{"compound": "Pt7CdGe2", "space_group": "I4/mmm", "method": "r2SCAN meta-GGA", "total magnetic moment [μB per formula unit]": 0.00}